DFT results

Crystal & Symmetry & Functional & Remark & Result \\
\hline
hcp Pd & P63/mmc & PET-MAD-S 1.6 (machine-learned potential) & - & unit cell volume (2 atoms) 30.05 Å³; volume per atom 15.03 Å³ \\
Mg₃CdZn₄S₈ & Pm, #6 & PBE & - & unit cell volume (16 atoms) 351.7 Å³ \\
BaCuSn3 & I4mm & MACE-MPA-0 (machine-learned potential) & - & unit cell volume 275.0 Å³; number of formula units Z 2 \\
elemental manganese (Mn) & Cmcm, #63 & PBEsol & - & unit cell volume 165.8 Å³; number of atoms in the cell 16 \\
cesium strontium chloride (CsSrCl₃) & P1, #1 & PBE & - & unit cell volume 186.5 Å³; number of formula units Z 1; volume per atom 37.30 Å³ \\
ZrZnAs₂ & Pmmn, #59 & r2SCAN & - & unit cell volume 149.2 Å³; number of atoms in the cell 8 \\
HfSnPt2S8 & C2/c & r2SCAN & - & unit cell volume (Z = 4) 1040 Å³; volume per atom 21.67 Å³ \\
TiMo₂Ge₂ & P4/mbm, #127 & PET-MAD-S 1.6 (machine-learned potential) & - & unit cell volume 152.9 Å³; number of formula units Z 2 \\
TaNbO₅ & C2/m, #12 & PBEsol & - & unit cell volume 385.3 Å³; number of formula units Z 4 \\
zinc-blende CuCl & F-43m & r2SCAN & - & unit cell volume (Z = 4) 153.5 Å³ \\
CsErSe₄ & P4/nbm, #125 & PBEsol & not the ground state & unit cell volume 338.2 Å³; number of atoms in the cell 12; volume per atom 28.18 Å³ \\
NaCuO & Cmme, #67 & HSE06 & - & unit cell volume (12 atoms) 165.8 Å³ \\
Tc₄FeGe₃ & P3̄1m, #162 & r2SCAN & - & unit cell volume (Z = 2) 222.4 Å³ \\
Mg₂Cd₂TeSe₃ & R3m, #160 & PBEsol & - & unit cell volume (hexagonal axes) 689.7 Å³; number of formula units Z 3 \\
CrAsTe & P213 & r2SCAN & - & unit cell volume (12 atoms) 260.9 Å³; volume per atom 21.74 Å³ \\
AgCd2AlS4 & I-42m & r2SCAN & - & unit cell volume 372.2 Å³; number of atoms in the cell 16 \\
Ba₄CaCu₂O₆(CO₃) & Amm2, #38 & r2SCAN+U+rVV10 & - & unit cell volume 536.5 Å³; number of atoms in the cell 34; volume per atom 15.78 Å³ \\
CsY30N30 & Fmmm & PBEsol & - & unit cell volume (244 atoms) 4004 Å³ \\
Zr₂Sn & I4/mmm, #139 & r2SCAN & - & unit cell volume 274.2 Å³; number of formula units Z 4 \\
ScRhBi & F-43m & r2SCAN & - & unit cell volume (Z = 4) 263.3 Å³; volume per atom 21.94 Å³ \\
NiVP2 & P63/mmc & vdW-DF2 & - & unit cell volume (Z = 2) 113.4 Å³ \\
ScSe3 & Cmcm & r2SCAN & - & unit cell volume 346.7 Å³; number of formula units Z 4; volume per atom 21.67 Å³ \\
1T-hafnium(IV) selenide & P3̄m1, #164 & LDA & - & unit cell volume (Z = 1) 69.46 Å³ \\
YScGaN3 & Imm2 & PBEsol & - & unit cell volume (12 atoms) 141.3 Å³ \\
HfV2In4 & I4/mmm & HSE06 & - & unit cell volume 268.0 Å³; number of formula units Z 2; volume per atom 19.14 Å³ \\
CsMg3CdSb3 & Pmm2 & r2SCAN+D3(BJ) & - & unit cell volume (8 atoms) 251.7 Å³ \\
KNaGeB₃ & R3̄m, #166 & r2SCAN & - & unit cell volume (hexagonal axes, 36 atoms) 634.7 Å³ \\
WTa₂ & P3̄m1, #164 & EAM (force field) & - & unit cell volume (3 atoms) 51.61 Å³ \\
Ir7Cd & Fm-3m & SOGGA & - & unit cell volume 460.4 Å³; number of atoms in the cell 32; volume per atom 14.39 Å³ \\
RuNi & P3̄m1, #164 & LDA & - & unit cell volume (4 atoms) 47.21 Å³; volume per atom 11.80 Å³ \\
ScIn₂Cu₃O₆ & C2/m, #12 & MACE-MPA-0+D3(BJ) (machine-learned potential) & - & unit cell volume (Z = 2) 328.9 Å³ \\
MnNi₂V₂O₈ & Cmce, #64 & PBE+U & - & unit cell volume 601.6 Å³; number of formula units Z 4; volume per atom 11.57 Å³ \\